Within r²SCAN, amorphous Mo54B40W6 (remark: a learned potential made the glass; this method failed its lab check) is found to have an overall thermal conductivity λ at 300 K of 5.38 W m-1 K-1, an electron thermal conductivity at 300 K of 4.75 W m-1 K-1 and a phonon thermal conductivity at 300 K of 0.64 W m-1 K-1.
glassy CuZrNiB (atomic ratio Cu:Zr:Ni:B = 44:29:16:11) was studied in r²SCAN (remark: a learned potential made the glass; this method failed its lab check), where its overall thermal conductivity λ at 300 K equals 4.78 W m-1 K-1, its electron thermal conductivity at 300 K equals 4.08 W m-1 K-1 and its phonon thermal conductivity at 300 K equals 0.70 W m-1 K-1.